## KTlO in C2/m
r2SCAN meta-GGA results
total spin moment: 0.00 μB per formula unit

## CaTcSiO5 in C2/c
r2SCAN meta-GGA results
total spin moment: 0.00 μB per formula unit

## BaVO3 in R-3m
rVV10 results
remark: doubtful: the k-mesh, or the interpolation on it, may be too coarse
total spin moment: 0.28 μB per formula unit

## BaPb2P2 in P63/mmc
rev-vdW-DF2 results
total spin moment: 0.00 μB per formula unit

## Sc3Co2ZnIn3 in P-6
r2SCAN meta-GGA results
total spin moment: 0.77 μB per formula unit

## Zr3Ta2Ga3 in P63/mcm
r2SCAN+rVV10 results
total spin moment: 0.00 μB per formula unit

## Ca4Fe6WO16 in Fmm2
PBE+U results
total spin moment: 0.00 μB per formula unit

## ScSi3Te6 in R3
r2SCAN+D4 results
total spin moment: 0.00 μB per formula unit

## LaNiIr3Be4 in P4/mmm
r2SCAN meta-GGA results
total spin moment: 0.00 μB per formula unit

## Fe2(OH)3Cl in P21/c
r2SCAN+U results
total spin moment: 0.00 μB per formula unit

## Fe13Sn3 in Pm-3m
GGA-PBE results
total spin moment: 28.47 μB per formula unit

## ScMnAl2O6 in Pc
PBE+U results
remark: another spin order may be lower
total spin moment: 4.0 μB per formula unit